Computed values

Within DFT (r2SCAN), Mn6 Nb1 W1 (No. 129) is found to have a unit cell volume of 247.7 Å³ and a number of atoms in the cell of 16.
I4 K2 Te1 (No. 123) was studied in DFT (r2SCAN), where its unit cell volume (Z = 1) equals 320.8 Å³.
Within DFT (PBEsol), Al3 Ga3 In1 P4 Sb3 (No. 8) is found to have a unit cell volume of 678.3 Å³ and a number of atoms in the cell of 28.
Within DFT (PBEsol), As2 Pt1 (No. 58) is found to have a unit cell volume (Z = 2) of 111.2 Å³.
Within GFN1-xTB (tight binding), Ge1 Si3 Sn2 (No. 44) is found to have a cell volume V (12 atoms) of 306.1 Å³ and a volume per atom of 25.51 Å³.
Within r2SCAN+rVV10, Bi2 K2 Pd1 (No. 63) is found to have a cell volume V of 642.2 Å³ and a number of formula units Z of 4.
Within GAM, Ag1 Al2 Ga1 Ir2 Ti3 (No. 38) is found to have a unit cell volume (18 atoms) of 280.4 Å³ and a volume per atom of 15.58 Å³.
Within HSEsol, Zr4I5Br3 (Pm) is found to have a unit cell volume (12 atoms) of 367.3 Å³.
Within DFT (PBE), Co1 Mn2 Ni1 (No. 25) is found to have a volume of the conventional unit cell of 42.28 Å³, a number of atoms in the cell of 4 and a volume per atom of 10.57 Å³.
Within DFT (PBE), As1 Co1 Cr1 (No. 129) is found to have a volume of the conventional unit cell of 79.56 Å³ and a number of formula units Z of 2.
Within DFT (r2SCAN), PbTaNO2 (P4mm) is found to have a unit cell volume of 69.19 Å³, a number of formula units Z of 1 and a volume per atom of 13.84 Å³.
H2 O2 Sr1 (No. 164) was studied in optB86b-vdW, where its unit-cell volume (Z = 1) equals 63.25 Å³.
Within MACE-MPA-0 (machine-learned potential), cubic LaAlO3 is found to have a volume of the conventional unit cell of 55.51 Å³, a number of atoms in the cell of 5 and a volume per atom of 11.10 Å³.
Within DFT-LDA, rock-salt LaN (Fm-3m) is found to have a cell volume V of 141.9 Å³ and a number of atoms in the cell of 8.
Ta2O5 (C2/m) was studied in MS2 (remark: doubtful: a label or description may not fit the structure that was computed), where its volume of the unit cell equals 247.9 Å³ and its number of atoms in the cell equals 14.
Within SevenNet-0 (machine-learned potential), B1 Mg1 N2 Na1 (No. 119) is found to have a unit cell volume of 152.2 Å³, a number of formula units Z of 2 and a volume per atom of 15.22 Å³.
C1 Ni3 Zn1 (No. 221) was studied in optB88-vdW, where its cell volume equals 53.73 Å³ and its number of atoms in the cell equals 5.
Al1 Be1 Cr1 O4 (No. 62) was studied in r2SCAN+U, where its unit cell volume equals 241.6 Å³ and its number of formula units Z equals 4.
C1 Ge2 Si5 (No. 25) was studied in hybrid DFT (HSE06), where its volume of the unit cell (8 atoms) equals 142.6 Å³.
Within DFT (r2SCAN), O10 Pb1 S3 (No. 60) is found to have a unit-cell volume (56 atoms) of 768.9 Å³.
Within DFT (r2SCAN), K6 O9 S2 (No. 225) is found to have a unit-cell volume (68 atoms) of 1242 Å³ and a volume per atom of 18.26 Å³.
Within rVV10, Rh2I5Br (Cm) is found to have a volume of the unit cell of 516.6 Å³ and a number of formula units Z of 2.
Within r2SCAN+rVV10, Hg1 O1 (No. 91) is found to have a cell volume (Z = 8) of 269.6 Å³.
In1 Se4 Zr2 (No. 10) was studied in MACE-MPA-0 (machine-learned potential), where its cell volume V (Z = 1) equals 200.5 Å³.
La1 P1 Pt1 (No. 194) was studied in DFT (r2SCAN), where its volume of the unit cell (6 atoms) equals 127.3 Å³.
PbAs2S4 (Pnma) was studied in DFT (PBE), where its unit-cell volume equals 659.3 Å³ and its number of atoms in the cell equals 28.
Mg1 N2 Sn1 (No. 14) was studied in hybrid DFT (HSE06), where its conventional cell volume equals 231.8 Å³ and its number of atoms in the cell equals 16.
Ag1 Cu1 In2 S4 (No. 121) was studied in PET-OMat-S (machine-learned potential), where its conventional cell volume equals 373.7 Å³, its number of atoms in the cell equals 16 and its volume per atom equals 23.35 Å³.
B1 Co1 Fe1 (No. 69) was studied in DFT (r2SCAN), where its volume of the unit cell equals 211.7 Å³ and its number of atoms in the cell equals 24.
Al2 Ga1 In1 N4 (No. 12) was studied in PET-OMat-S (machine-learned potential), where its cell volume (16 atoms) equals 158.8 Å³.
Ge3 Ni2 Pt2 Si1 (No. 6) was studied in DFT (PBEsol), where its cell volume equals 115.6 Å³, its number of atoms in the cell equals 8 and its volume per atom equals 14.45 Å³.
Within DFT (r2SCAN), Ge2 Hf1 Si1 (No. 115) is found to have a unit cell volume of 98.99 Å³ and a number of formula units Z of 1.